Calculated properties

formula & space group & theory & net spin moment [μB/atom] \\
\hline
ZnInPTe & No. 160 & r2SCANh & 0.00 \\